First-principles data

[DFT-r2SCAN] SrSbSeF (No. 12), wavelength: 633, thickness: 10: R(633 nm) = 53 %, plasmonic quality factor −ε1/ε2 at 633 nm = 0.31, CIE 1976 lightness (L*) = 66, a* value = 20, b* value = 1, C*ab = 20
[DFT-r2SCAN] LiTaNbS4 (P2/m), wavelength: 633, thickness: 10: R(633 nm) = 52 %, plasmonic quality factor −ε1/ε2 at 633 nm = 0.65, CIE 1976 lightness (L*) = 71, a* value = 1, b* value = 33, C*ab = 33
[DFT-PBEsol] SrAs (P-6m2), wavelength: 633, thickness: 10: R(633 nm) = 43 %, plasmonic quality factor −ε1/ε2 at 633 nm = 0.09, CIE 1976 lightness (L*) = 72, a* value = -1, b* value = 1, C*ab = 2
[DFT-PBE] Heusler alloy TiRu₂Ge, wavelength: 633, thickness: 10: R(633 nm) = 57 %, plasmonic quality factor −ε1/ε2 at 633 nm = 0.00, CIE 1976 lightness (L*) = 81, a* value = 0.00, b* value = -1, C*ab = 1